Computed values

With HSEsol, we obtain for K8Ag8YBi7Cl40 [P-1] a volume of the conventional unit cell of 1963 Å³, a number of formula units Z of 1 and a volume per atom of 30.67 Å³.

With PBEsol, we obtain for FeNiHf2O6 [#146] a volume of the conventional unit cell (hexagonal axes, Z = 3) of 335.8 Å³.

With r2SCAN+D3(BJ), we obtain for V3Cu [Cmmm] a volume of the conventional unit cell (8 atoms) of 99.91 Å³ and a volume per atom of 12.49 Å³.

Calculations on C7H7BrO4 [#2] with HSE06+D3 yield a volume of the conventional unit cell (38 atoms) of 408.2 Å³.

With PBEsol, we obtain for MgZn2S3 [#119] a volume of the conventional unit cell (12 atoms) of 243.4 Å³.

Calculations on CuAu2 [#12] with SevenNet-l3i5 (machine-learned potential) yield a volume of the conventional unit cell of 194.0 Å³, a number of formula units Z of 4 and a volume per atom of 16.17 Å³.

Calculations on SnSe2 [#43] with PBEsol yield a volume of the conventional unit cell of 2427 Å³ and a number of atoms in the cell of 72.

Calculations on FeAu4 [#139] with PET-OMat-S (machine-learned potential) yield a volume of the conventional unit cell of 168.9 Å³ and a number of formula units Z of 2.

Calculations on NbTaAl2 [#139] with PBE yield a volume of the conventional unit cell of 134.6 Å³ and a number of formula units Z of 2.

With r2SCAN, we obtain for NaLa2Y [#166] a volume of the conventional unit cell (hexagonal axes, Z = 3) of 445.2 Å³ and a volume per atom of 37.10 Å³.

With PBEsol, we obtain for SrCaOTe [#186] a volume of the conventional unit cell of 217.2 Å³ and a number of atoms in the cell of 8.

Calculations on Y12Os2Cu2Ag3 [Immm] with r2SCAN yield a volume of the conventional unit cell (38 atoms) of 983.1 Å³.

Calculations on Ga5N4As [#160] with GFN1-xTB (tight binding) yield a volume of the conventional unit cell (hexagonal axes, Z = 3) of 450.5 Å³.

Calculations on Ca4Mn3O7 [#146] with r2SCAN+U yield a volume of the conventional unit cell (hexagonal axes) of 527.1 Å³ and a number of formula units Z of 3.

Calculations on BaY2CuO5 [#62] with revPBE yield a volume of the conventional unit cell of 516.6 Å³, a number of formula units Z of 4 and a volume per atom of 14.35 Å³.

Calculations on Zr4AlPb [P-6m2] with SevenNet-0 (machine-learned potential) yield a volume of the conventional unit cell (6 atoms) of 133.0 Å³.